DFT results

When C12H9FN2O (Cc, no. 9) is calculated with r2SCAN+rVV10, the density-of-states mass of conduction electrons is 13 m0, the Nc at room temperature is 1.2e+21 cm⁻³, the E_CB2 − E_CB1 is 0.00 eV, the hole mass is 16 m0, the density-of-states mass md* for holes is 13 m0 and the valence band effective density of states Nv at room temperature is 1.1e+21 cm⁻³.